DFT results

Within PBEsol, U3Si (Pm-3m, #221) is found to have a unit cell volume of 73.84 Å³, a number of atoms in the cell of 4 and a volume per atom of 18.46 Å³.

Within CHGNet 0.3.0 (machine-learned potential), RuCoSnAl (P4mm) is found to have a unit cell volume (4 atoms) of 57.74 Å³ and a volume per atom of 14.44 Å³.

Nb8CuNi3Pt12 (R-3m, #166) was studied in PBEsol, where its unit cell volume (hexagonal axes) equals 1101 Å³ and its number of atoms in the cell equals 72.

YGaN2 (P-4m2) was studied in PET-OMAD-S (machine-learned potential), where its unit cell volume equals 57.72 Å³ and its number of formula units Z equals 1.

Within r2SCAN+rVV10, Sc3HfZr2Ru6 (Immm, #71) is found to have a unit cell volume of 396.2 Å³ and a number of atoms in the cell of 24.

Within PBEsol, InGa3P3As (Cm, #8) is found to have a unit cell volume of 351.3 Å³ and a number of formula units Z of 2.

Within PBEsol+D3(BJ), SrMg6Ga2 (P4/mmm) is found to have a unit cell volume (Z = 1) of 199.3 Å³.

Sn3Si3N8 (Pm, #6) was studied in PBEsol, where its unit cell volume equals 185.2 Å³ and its number of formula units Z equals 1.

Within PBE, MgPt (P213) is found to have a unit cell volume (8 atoms) of 133.6 Å³.

Ta3AlC (Pm-3m, #221) was studied in PBEsol, where its unit cell volume (5 atoms) equals 76.95 Å³.

CuAl (P2/m, #10) was studied in r2SCAN, where its unit cell volume (6 atoms) equals 79.13 Å³ and its volume per atom equals 13.19 Å³.

Within LDA, Ba2TiRuO6 (P4/mmm, #123) is found to have a unit cell volume (10 atoms) of 121.1 Å³ and a volume per atom of 12.11 Å³.